Calculated properties

amorphous Ti–O (33.3 at.% Ti and 66.7 at.% O), substitutional F on the O site (F_O), average over sites
functional: HSE
remark: this method missed its lab check; a learned potential made the glass
vertical trap level above the valence band edge for q = 0 → +1: 2.45 eV
vertical transition level (0 → +1), depth below the conduction band minimum: 1.79 eV

Ag3F5 [C2/m]
functional: r²SCAN
density: 5.84 g/cm³
decomposition energy (negative if stable): 17 meV atom⁻¹
cohesive energy: 2.88 eV per atom
total density of states (TDOS) at E_F: 0.28 per eV per atom